Computed values

PbHg2ZnSe4 in Pm; BEEF-vdW; heat of formation -0.3 eV per atom
Mg1 Pt8 in I4/mmm; vdW-DF-cx (remark: doubtful: it includes the strain energy of another functional's geometry); heat of formation -0.3 eV per atom